When Ga2MnO8Te [Cmmm] is calculated with r²SCAN+U, the mean force-constant self-term for Mn is 450 N/m, the mean force-constant self-term for Ga is 269 N/m, the mean force-constant self-term for Te is 715 N/m and the mean force-constant self-term for O is 261 N/m.